DFT results

Calculations on tetragonal AuNbZr$_2$ (P4/mmm, no. 123) with r2SCAN+D3(BJ)-ATM yield a N(E) within ~0.4 eV of E$_F$ of 0.969 states/eV per atom.